Computed values

Q: What does r2SCAN give for Lu2 Na2 O3 S1 (space group C2) (remark: doubtful: the cell's symmetry or starting geometry may have kept it from a lower structure)?
A: The formation energy referenced to the I41/amd phases of NaLuO₂ and NaLuS₂ is 172.5 meV per atom.